| compound | space group | system | functional | transition level above valence band (+1/0) [eV] | transition level below conduction band (+1/0) [eV] |
|---|---|---|---|---|---|
| La3Cu3Bi4 | I-43d | interstitial Bi | hybrid DFT (HSE06) | 0.54 | 0.00 |